InTe2 in Pmma, orthorhombic by PET-MAD, harmonic, on a structure that the potential relaxed and DFT didn't -> ratio of the lowest phonon gap's upper edge to its lower (1 if there is no gap) by a learned potential 1.04, zero-point energy by a learned potential 18.5 meV per atom, vibrational entropy at 298 K by a learned potential 144.6 J/(mol K)
ZrLa3O in Pm-3m, cubic by a learned potential, harmonic, on a structure that the potential relaxed and DFT didn't -> ratio of the lowest phonon gap's upper edge to its lower (1 if there is no gap) by a learned potential 1.62, zero-point energy by a learned potential 27.1 meV per atom, vibrational entropy at 298 K by a learned potential 195.5 J/(mol K)
PbCsBr2Cl in Cmcm, orthorhombic, element: Cl by a learned potential, harmonic, on a structure that the potential relaxed and DFT didn't -> ratio of the lowest phonon gap's upper edge to its lower (1 if there is no gap) by a learned potential 1, zero-point energy by a learned potential 14.9 meV per atom, vibrational entropy at 298 K by a learned potential 260.5 J/(mol K), mean frequency of Cl's vibrations by a learned potential 118 cm⁻¹, root-mean-square displacement of Cl along one axis at 298 K by a learned potential 0.187 Å
Co3Mg3Sc2 in R-3m, rhombohedral by PET-OMat, harmonic, on a structure that the potential relaxed and DFT didn't -> ratio of the lowest phonon gap's upper edge to its lower (1 if there is no gap) by a learned potential 1, zero-point energy by a learned potential 33.9 meV per atom, vibrational entropy at 298 K by a learned potential 245.6 J/(mol K)
WPtCl6 in C2/m, monoclinic by PET-MAD, harmonic, on a structure that the potential relaxed and DFT didn't -> ratio of the lowest phonon gap's upper edge to its lower (1 if there is no gap) by a learned potential 1.06, zero-point energy by a learned potential 36.1 meV per atom, vibrational entropy at 298 K by a learned potential 268.0 J/(mol K)
La3B2 in P4/mbm, tetragonal by PET-OMat, harmonic, on a structure that the potential relaxed and DFT didn't -> ratio of the lowest phonon gap's upper edge to its lower (1 if there is no gap) by a learned potential 1.59, zero-point energy by a learned potential 51.6 meV per atom, vibrational entropy at 298 K by a learned potential 172.5 J/(mol K)
ordered Cd0.4Zn0.6O in Cmc21, orthorhombic by PET-MAD, harmonic, on a structure that the potential relaxed and DFT didn't -> ratio of the lowest phonon gap's upper edge to its lower (1 if there is no gap) by a learned potential 1, zero-point energy by a learned potential 52.5 meV per atom, vibrational entropy at 298 K by a learned potential 50.0 J/(mol K)
Ga2SiTe5 in Cmc21, orthorhombic by PET-MAD, harmonic, on a structure that the potential relaxed and DFT didn't -> ratio of the lowest phonon gap's upper edge to its lower (1 if there is no gap) by a learned potential 1.1, zero-point energy by a learned potential 26.1 meV per atom, vibrational entropy at 298 K by a learned potential 331.2 J/(mol K)